First-principles data

## ordered Mg0.8Cd0.2S in P3m1
DFT-r2SCAN results
volume of the conventional unit cell: 464.4 Å³
number of atoms in the cell: 20

## AlGa2PAs2 in Imm2
PET-OMAD-S (machine-learned potential) results
volume of the conventional unit cell: 262.6 Å³
number of formula units Z: 2

## AsSbSTe2 in R3m
PBE+D3(BJ) results
volume of the conventional unit cell (hexagonal axes): 396.9 Å³
number of formula units Z: 3
volume per atom: 26.46 Å³

## Ga4InCuS8 in P-42m
DFT-r2SCAN results
volume of the conventional unit cell (Z = 1): 299.0 Å³

## MgLi7 in P-6m2
DFT-PBE results
volume of the conventional unit cell: 160.7 Å³
number of atoms in the cell: 8

## Ti3Sr2BaO9 in P4/mmm
SevenNet-l3i5 (machine-learned potential) results
volume of the conventional unit cell: 188.4 Å³
number of formula units Z: 1

## NaAg3TiSe4 in P-43m
PET-OMAD-S (machine-learned potential) results
volume of the conventional unit cell (Z = 1): 233.5 Å³

## Ni2CaF6 in P-31m
r²SCAN+U results
volume of the conventional unit cell: 114.3 Å³
number of formula units Z: 1

## K2SbBr5 in C2
DFT-PBEsol results
volume of the conventional unit cell (Z = 2): 662.5 Å³

## Mo2NiO6 in Pbcn
r²SCAN+U results
volume of the conventional unit cell: 392.8 Å³
number of formula units Z: 4

## Ni7Mn3Ge2 in I4/mmm
DFT-r2SCAN results
volume of the conventional unit cell: 283.0 Å³
number of atoms in the cell: 24
volume per atom: 11.79 Å³

## antifluorite dirhodium phosphide
DFT-r2SCAN results
volume of the conventional unit cell (Z = 4): 167.0 Å³

## Al10Pt4NbTa in Cmmm
PET-OMat-S (machine-learned potential) results
volume of the conventional unit cell (32 atoms): 496.5 Å³

## half-Heusler NiScSb
rev-vdW-DF2 results
volume of the conventional unit cell: 224.8 Å³
number of atoms in the cell: 12
volume per atom: 18.73 Å³

## Cu4PdSr in P-6m2
PET-MAD-S 1.6 (machine-learned potential) results
volume of the conventional unit cell: 97.19 Å³
number of formula units Z: 1

## Pb7Sn2Si in Cm
DFT-PBEsol results
volume of the conventional unit cell (20 atoms): 745.7 Å³
volume per atom: 37.28 Å³

## Ni3CoO6 in Pm
PBE+U results
volume of the conventional unit cell: 100.6 Å³
number of atoms in the cell: 10
volume per atom: 10.06 Å³

## Au7Cu in Im-3m
DFT-r2SCAN results
volume of the conventional unit cell: 272.3 Å³
number of atoms in the cell: 16

## Y2SbNbO8 in C2
DFT-PBEsol results
volume of the conventional unit cell (Z = 2): 291.7 Å³

## KBeP in P-6m2
DFT-r2SCAN results
volume of the conventional unit cell (Z = 1): 62.35 Å³
volume per atom: 20.78 Å³

## Sr3Zn6Al3SiGe2 in C2
DFT-r2SCAN results
volume of the conventional unit cell (30 atoms): 597.7 Å³

## VTi4N5 in Immm
DFT-r2SCAN results
volume of the conventional unit cell (Z = 2): 188.2 Å³
volume per atom: 9.410 Å³

## WAl2 in I4/mmm
MACE-MPA-0 (machine-learned potential) results
volume of the conventional unit cell: 89.73 Å³
number of formula units Z: 2

## CuIrSrGe2 in I-4m2
DFT-r2SCAN results
volume of the conventional unit cell (Z = 2): 189.7 Å³

## Al2In4N3P3 in C222
DFT-PBEsol results
volume of the conventional unit cell (Z = 2): 434.2 Å³

## Cd3HgS4 in R3m
Stillinger-Weber (force field) results
volume of the conventional unit cell (hexagonal axes): 597.8 Å³
number of formula units Z: 3

## IrGdGe in Pnma
r²SCAN+rVV10 results
volume of the conventional unit cell (12 atoms): 225.8 Å³

## GaAlAu4Ba2Ge2 in C222
HSE12s results
volume of the conventional unit cell (20 atoms): 466.0 Å³

## MoVNb2Ta2N6 in P-6
PET-OMAD-S (machine-learned potential) results
volume of the conventional unit cell: 129.4 Å³
number of atoms in the cell: 12

## LuTiAl6 in P4/mmm
MACE-MPA-0 (machine-learned potential) results
volume of the conventional unit cell: 135.8 Å³
number of atoms in the cell: 8

## CaAlSiN3 in Cc
PBE0 results
volume of the conventional unit cell: 279.8 Å³
number of atoms in the cell: 24

## ordered ZnSe0.4Te0.6 in R3m
Hartree-Fock results
volume of the conventional unit cell (hexagonal axes, 30 atoms): 876.7 Å³